DFT results

Ge4Hf4ScTa (space group P4/m, tetragonal) by r2SCAN meta-GGA → maximum phonon frequency ω_max at the Gamma point (no NAC) 291 1/cm, frequency of the lowest-lying optical mode 88 1/cm, frequency of Sc vibrating in phase with its periodic images 238 1/cm
Ca2Cu3Si5 (space group Ibam, orthorhombic) by r2SCAN meta-GGA → maximum phonon frequency ω_max at the Gamma point (no NAC) 409 1/cm, frequency of the lowest-lying optical mode 83 1/cm, frequency of Ca vibrating in phase with its periodic images 188.3 1/cm